First-principles data

formula, symmetry, theory, theoretical least direct gap [eV], theoretical band gap with spin-orbit coupling [eV]
Sr(SH)Br, #186, HSE, 5.11, 4.92
LuAlGeO₅, #55, HSE, 5.73, 5.72